First-principles data

We ran r2SCAN+rVV10 shifted to the HSE06 gap on As1 Au1 K2 S4 in P2_1/m, #11 and found that its refractive index at 589 nm (at 13° from a) is 2.20, its refractive index at 589 nm (at 15° from c) is 2.39 and its refractive index at 589 nm (along b) is 2.70.
When a Se antisite on the Ga site in Ga2 Ge1 Se1 in I-42d, #122 is calculated with r2SCAN with HSE06 band edges, the unpaired electrons (charge +1) is 0.00, the unpaired electrons (charge 0) is 1 and the unpaired electrons (charge -1) is 0.00.
We ran r2SCAN meta-GGA on intermetallic MgAg3ZnGa in P2_1/m, #11 and found that its states at the Fermi level is 0.25 per eV per atom.
Experimentally, MoTe2 (P63/mmc) has a surface ionisation energy of 4.9 eV ((0001) face, photoemission). When a two-dimensional structure of MoTe2 (molybdenum ditelluride) in P-6m2, #187 (layer number N = 1) is calculated with r2SCAN+rVV10, the surface ionization energy is 5.1 eV.
We ran r2SCAN meta-GGA on Ti4MnFe3 in P4/mmm and found that its shear modulus is 101 GPa, its Young's modulus is 253 GPa, its Poisson ratio is 0.25, its density is 6.69 g/cm³, its hydrostatic bulk modulus is 167 GPa and its universal anisotropy index is 0.33.
When Zn2Sn2SiO8 in C2/m (on the lattice of Cd2Sn2SiO8) is calculated with r2SCAN meta-GGA, the mean distance to the nearest neighbour is 1.902 Å and the mean distance from the Zn site to its 6 nearest neighbours is 2.404 Å.
We ran r2SCAN+rVV10 with HSE06 band edges on Sb on Ge's site in Ba2GeSb4S10 in P42/mbc (in the growth that favours it most) and found that its formation energy with Fermi level at valence band top (charge +1) is -0.20 eV, its formation energy with Fermi level at valence band top (charge 0) is 1.13 eV and its formation energy with Fermi level at valence band top (charge -1) is 2.18 eV.
When intermetallic Y2Pt3ZnSn4 in P-4m2, #115 is calculated with r2SCAN meta-GGA, the resistivity times mean free path along worst axis is 23.0 ×10⁻¹⁶ Ω m².
We ran SevenNet-l3i5 (machine-learned potential) on intermetallic MgYPdCu in F-43m, #216 and found that its volume is 19 Å³ per atom.
We ran r2SCAN meta-GGA on the strontium magnesium beryllium hydride SrMgBe2H8 in P-3, #147 and found that its volume is 10 Å³ per atom.
We ran HSE06 hybrid DFT on C7H6BFO2 in P-1, #2 and found that its computed band gap is 5.0 eV.
When M'-type dysprosium tantalate is calculated with r2SCAN meta-GGA, the mean Bader basin volume (Dy) is 12.8 Å³, the mean Bader basin volume (Ta) is 9.4 Å³ and the mean Bader basin volume (O) is 12.8 Å³.
When a (010)-oriented Cl1 Na1 O2 surface in C2/c, #15 (film thickness 12.9 Å) is calculated with HSE06 hybrid DFT, the surface ionization energy is 5.4 eV.
We ran r2SCAN meta-GGA on the (110) surface of kappa-Co3AlC in Pm-3m (ending in 2 Co over CoAlC and, on the other side, ending in CoAlC over 2 Co) and found that its mean surface energy is 2.51 J/m² and its mean tensile surface stress averaged over directions is 2.8 N/m.
When As1 B3 In2 N4 in Imm2, #44 (biaxial ε_∥ = +4.5%, (001) plane) is calculated with rev-vdW-DF2, the energy relative to the unstrained cell is 43.51 meV/atom and the mean in-plane stress, positive in tension is 12.59 GPa.
We ran DFT (PBEsol) on Ti3VC2Si2 in P3m1 and found that its volume is 12 Å³ per atom.